Calculated properties

HISS run on ZrGe5Ta2C2 (space group I4/mmm) finished: volume = 15.6 Å³ per atom